Calculated properties

crystal  space group  case  method  remark  result  experiment
Mn₃Nb₆O₁₁  P3̄m1  -  PBE  -  volume per atom 12.3 Å³/atom  -
ZnMnV4O8  I-4  -  r²SCAN+U  -  ρ_calc 4.93 g/cm^3; decomposition energy ΔEd (compound minus competing phases) 3 meV per atom  -
Ca₂TaVO₆  P2₁/m  -  r²SCAN+U  -  calculated minimum direct band gap 1.37 eV  -
SrPtSn  Pnma  -  r2SCAN  -  modulus of rigidity 30 GPa; elastic modulus (E) 80 GPa  -
AgAl  P6₃/mmc  -  r2SCAN  -  mean ρ0 × λ over crystal directions 10.46 10⁻¹⁶ Ω m²; resistivity–mean free path product in the basal plane 9.976 10⁻¹⁶ Ω m²; c-axis resistivity–mean free path product 11.60 10⁻¹⁶ Ω m²; Voigt-Reuss-Hill Poisson ratio ν_VRH 0.353; polycrystalline longitudinal sound velocity 4.644 km s⁻¹; polycrystalline shear wave velocity 2.213 km s⁻¹  -
rocksalt RbBr  -  -  PBEsol  -  ρ_calc 3.417 g/cm^3; mean nearest-neighbor separation 3.425 Å; cell length a 6.850 Å; mean distance between the bromine site and the 6 closest atoms 3.425 Å  density = 3.359 g/cm³ (single crystal, 300 K), a = 6.87 Å (NaCl structure)
Li₂NiP₂  I4̄m2  -  r2SCAN  -  calculated VBM–CBM gap 0.00 eV  -
ZrSnSi₄C₂Ge₄  Pmm2  2 + 2 superlattice  PBEsol  -  ρ_calc 4.705 g/cm^3; mean nearest-neighbor separation 2.187 Å; cell length a 3.291 Å; b-axis length 3.913 Å; unit-cell parameter c 34.90 Å; mean separation ⟨d⟩ between tin and its 2 closest neighbors 2.251 Å  -
AgAu  P4/mmm  -  SCAN  doubtful: it includes the strain energy of another functional's geometry  enthalpy of mixing ΔH_mix with respect to pure Fm3̄m gold and Fm3̄m silver -92.39 meV per atom  -
WTaGe₂Si₂  P4/mmm  -  PBEsol  -  lowest q = 0 optical phonon frequency ν_opt (minus sign if imaginary) 128.1 cm^-1; ρph(300 K) in the ab plane 13.50 μΩ cm; phonon-limited resistivity along the c axis at 300 K 35.57 μΩ cm; electron-phonon coupling constant λ 0.210; mean free path of electrons at 300 K 13.19 nm  -
InScO₃  R3̄c  -  r²SCANh  -  calculated lowest direct band-gap energy E_dir 3.326 eV  -
CaAs2O6  P-31m  -  r²SCAN+rVV10  -  pressure derivative of the average refractive index (dn/dP) 0.57 10⁻³ per GPa; maximum stress-optic constant C 4.7 per TPa; max. AOFM for longitudinal acoustic waves 1.22 10⁻¹⁵ s³/kg; largest Brillouin scattering figure of merit n⁷p²/ρv 36.0 10⁻⁹ m² s/kg  -
ordered In₀.₅Ga₀.₅Se₀.₅Te₀.₅  -  neutral In vacancy (V_In) in a sheet, 36-atom cell  PBEsol  doubtful  work function 4.98 eV  -
ordered K₀.₇₅Na₀.₂₅H  R3̄m  -  r²SCAN+rVV10  -  volume per atom 19.9 Å³/atom  -
W₂Mn₃B₅  Amm2  -  r2SCAN  -  magnetization M 0.75 μ_B/atom  -
YGaN2  P3m1  -  PBEsol  -  lowest q = 0 optical phonon frequency ν_opt (minus sign if imaginary) 119.0 cm^-1  -
Heusler Cu₂ZrAl  Fm3̄m  -  PBE  -  ρ_calc 6.67 g/cm^3; decomposition energy ΔEd (compound minus competing phases) -4 meV per atom; cohesive energy per atom 4.54 eV/atom; DOS(EF) 0.33 per eV per atom  -
Tl₂Zn₂Pt₃S₆  R3̄m  -  r²SCAN+rVV10  -  calculated VBM–CBM gap 0.73 eV  -
ordered Mg₀.₅Hg₀.₅S  P4̄m2  +2% biaxial strain in the (001) plane  LDA  -  volume per atom 23.2 Å³/atom  -
AcPt₃  Pm3̄m  -  r2SCAN  -  magnetization M 0.00 μ_B/atom  -
LiYS₂  R3̄m  -  PET-OMAD-S (machine-learned potential)  without LO-TO splitting  highest Γ-point phonon frequency 304 cm^-1  -
TaAl  P3̄m1  -  PBE  -  volume per atom 17.4 Å³/atom  -
Sc₂TiB₆  R3̄m  -  PBE  -  D(E) averaged from about 0.4 eV below to about 0.4 eV above EF 0.277 states/eV per atom; TiB₂–ScB₂ mixing energy (P6/mmm endmembers as reference) 16.54 meV per atom  -
TlGeBr3  Pm-3m  -  HSEsol  -  calculated VBM–CBM gap 0.55 eV  -
RbSnVSe₄  P2₁  -  r²SCAN+rVV10  -  ρ_calc 4.47 g/cm^3; decomposition energy ΔEd (compound minus competing phases) 75 meV per atom; cohesive energy per atom 3.71 eV/atom  -
TaNb₄CN₄  P3m1  +4.5% shear strain between [11-20] and [0001]  PBE  -  calculated VBM–CBM gap 0.00 eV  -
calcite LuBO₃  R3̄c  -  PBEsol  without LO-TO splitting  highest Γ-point phonon frequency 1230 cm^-1  -
Zn₂PBr  P6̄m2  -  r2SCAN  -  ρ_calc 4.574 g/cm^3; mean nearest-neighbor separation 2.495 Å; cell length a 4.321 Å; unit-cell parameter c 5.425 Å; mean distance between the zinc site and the 5 closest atoms 2.582 Å  -
KZn4AsTe3  P63mc  -  r2SCAN  -  ρ_calc 5.14 g/cm^3; decomposition energy ΔEd (compound minus competing phases) 123 meV per atom; cohesive energy per atom 2.31 eV/atom  -
TcOF₅  Pna2₁  -  r²SCAN+rVV10  -  magnetization M 0.00 μ_B/atom  -
Bi₄Te₂Se  R3̄m  neutral Bi antisite on the Te site (Bi_Te), 28-atom cell  PBE+D4  -  calculated gap between the highest occupied and lowest unoccupied levels 0.000 eV  -
Li₂Si₄O₉  R3  -  r²SCAN, of the electrons alone, at long wavelengths  -  birefringence 0.025; real part of the refractive index 1.468  -